Simulation summary

Calculations on MgAl2SnO6 (P-3m1) with PET-OMat-S+D3(BJ) (machine-learned potential) yield a cell volume (10 atoms) of 116.0 Å³.
Calculations on intermetallic Rb₃Au₄ (#230) with DFT-r2SCAN yield a cell volume (56 atoms) of 1843 Å³ and a volume per atom of 32.91 Å³.
With DFT-PBE, we obtain for PtPd₃SiGe₃ (#6) a cell volume (8 atoms) of 130.3 Å³.
With DFT-PBEsol, we obtain for B₂Al₄As₅P (#156) a cell volume of 232.4 Å³, a number of formula units Z of 1 and a volume per atom of 19.37 Å³.
With DFT-PBE, we obtain for intermetallic Co₃Au (#221) a cell volume of 50.92 Å³ and a number of atoms in the cell of 4.
With MACE-MPA-0 (machine-learned potential), we obtain for NbHfV2O8 (C222) a cell volume (Z = 2) of 309.2 Å³.
With SCAN+rVV10, we obtain for intermetallic Mg₂HfRh₄In (#123) a cell volume of 121.9 Å³ and a number of formula units Z of 1.
Calculations on CrCl3 (C2/m) with SCAN yield a cell volume of 370.9 Å³ and a number of formula units Z of 4.